DFT results

crystal, symmetry, system, method, result
WZn₆, Fm-3m, -, DFT (r2SCAN), bulk modulus B 115 GPa
Pt₂AgAu₅, I4/mmm, -2% [110] uniaxial strain, PET-OMAD-S (machine-learned potential), lowest ω_opt(Γ) (< 0 if imaginary) 65.66 cm^-1
YPtAl₅, P4/mmm, -, DFT (r2SCAN), Im ε_inter at ħω = 0.5 eV 15; Im ε_inter at ħω = 0.75 eV 15; Im ε_inter at ħω = 1 eV 20; Im ε_inter at ħω = 1.25 eV 24; Im ε_inter at ħω = 1.5 eV 22; Im ε_inter at ħω = 2 eV 20
SnSb₂O₃Br₂, P2₁/m, -, r2SCAN+rVV10, per-atom electron population of the occupied Sb(5p) states 1.6; DOS-weighted average of E − E_VBM over occupied Sb 5p states -3.80 eV; per-atom electron population of the occupied O(2p) states 5.0; DOS-weighted average of E − E_VBM over occupied O 2p states -3.74 eV; per-atom electron population of the occupied Br(4p) states 5.4; DOS-weighted average of E − E_VBM over occupied Br 4p states -1.75 eV
Li₂IrPdN, P4/mmm, -, DFT (r2SCAN), "abs. cross section per particle volume (small sphere in water, 400–700 nm) 18 μm²/μm³; abs. cross section per particle volume (small sphere in water, 700–1350 nm) 7.1 μm²/μm³"
NiPtCu₃, Pnma, -, DFT (r2SCAN), magnitude of ms(Ni) with SOC 0.47 μ_B; total spin moment (SOC included) 0.49 μB per formula unit
Fm-3m nickel disilicide (110) grown on Ia-3 lutetium oxide (110), -, -, r2SCAN+rVV10, shortest nearest-neighbour distance across the interface 1.72 Å; dipole potential step across the interface 2.20 eV
Sc₆Al₂O, Fm-3m, "C_O, sublattice concentration 1/4", DFT (LDA), D(E) averaged from about 0.4 eV below to about 0.4 eV above EF 0.930 states/eV per atom
C₅H₁₁NNiO₇S, P2₁, -, r2SCAN+rVV10, absolute value of eQV_zz/h at the nickel nucleus 7.08 MHz; position of the highest-frequency peak in the nickel NQR spectrum 3.86 MHz; electric field gradient Vzz at S -27.5 ×10²¹ V/m²; EFG asymmetry parameter η at the S site 0.63; absolute value of eQV_zz/h at the sulfur nucleus 46.2 MHz; position of the highest-frequency peak in the sulfur NQR spectrum 24.6 MHz
trirutile magnesium bismuthate, -, -, DFT (r2SCAN), "lattice thermal conductivity κa at room temperature from r2SCAN BTE calculations 13.27 W/m-K; lattice thermal conductivity along the b axis at room temperature (BTE, r2SCAN) 13.27 W/m-K; c-axis lattice thermal conductivity at room temperature from the Boltzmann transport equation with r2SCAN 13.92 W/m-K; phonon mean free path at 50% cumulative lattice thermal conductivity at room temperature (BTE, r2SCAN) 74.8 nm; isotope-pure κph at room temperature, averaged over directions (BTE, r2SCAN) 13.53 W/m-K; four-phonon scattering fraction for heat-carrying modes at room temperature from the Boltzmann transport equation with r2SCAN 4.5 %"
TaTi₂Se₆, C2/m, "biaxial ε∥ = -2.4%, (001) plane", BEEF-vdW, D(E) averaged from about 0.2 eV below to about 0.2 eV above EF 0.466 states/eV per atom; ΔE vs. the undeformed cell 5.007 meV/atom; mean in-plane normal stress in the tension-positive convention -1.306 GPa
Nb2AuC, P63/mmc, +3% biaxial strain in the (11-20) plane, DFT (r2SCAN), calculated band gap 0.00 eV